Calculated properties

r2SCAN+rVV10 with HSE06 band edges run on GeI2 on PdS2 (remark: this method failed a lab check: barrier for holes) finished: VBO (PdS2 relative to GeI2) = 0.079 eV